DFT results

When orthorhombic Mg$_3$Pt$_3$Zn$_2$ [#71] is calculated with r2SCAN (remark: metallic, and in good metals electrons carry most of the heat), the Pugh's ratio B/G is 2.25, the longitudinal speed of sound is 4.33 km/s, the transverse acoustic velocity is 2.29 km/s, the average elastic wave velocity v$_m$ is 2.56 km/s, the characteristic Debye temperature Θ is 307 K and the κ$_{ph}$,min is 0.81 W/m·K.
We ran r2SCAN on NaAu4In2 [I4/mcm] and found that its r2SCAN superconducting gap anisotropy on the Fermi surface is 17 %, its r2SCAN superconducting coherence length in the clean limit is 815 nm, its clean-limit London penetration depth (r2SCAN) is 44 nm, its λ$_{ep}$⟨(ħω)²⟩ with the r²SCAN functional is 46 meV² and its ω$_{log}$ is 6.06 meV.
We ran r2SCAN on V3Si on Cd2SeTe(110) and found that its interfacial energy γ is 0.964 J m⁻².
We ran r2SCAN on monoclinic Sc$_2$RhO$_5$ [#15] and found that its computed minimum direct energy gap is 0.29 eV.
We ran r2SCAN on rhombohedral Sc$_4$Ir$_2$Au [#166] and found that its average imaginary part of the interband relative permittivity (800–2500 nm) is 25.
We ran r2SCAN+rVV10 with HSE06 band edges on the Re (10-10)/BaTe$_3$ (100) interface (remark: this method failed a lab check: a barrier's change between two metals on one substrate) and found that its Schottky barrier Φ$_n$ is 1.00 eV and its Schottky barrier Φ$_p$ is 0.38 eV.
We ran r2SCAN+rVV10 on orthorhombic CuInTiTe$_3$ [#63] and found that its shear modulus of elasticity is 21.1 GPa, its elastic modulus (E) is 53.5 GPa, its Poisson's ratio (μ) is 0.27, its density ρ is 6.67 g/cm^3, its bulk modulus −V(∂P/∂V) is 36.8 GPa and its universal elastic anisotropy (A$_U$) is 1.7.
We ran r2SCAN on triclinic BaAl$_2$GeS$_6$ [#1] (absolute temperature 600 K) and found that its cubic-to-harmonic force ratio in percent at classical thermal displacements is 23, its percent of heat-carrying phonon scattering due to four-phonon processes is 25 and its coherences' conductivity κ$_C$ as a percentage of total lattice thermal conductivity is 36.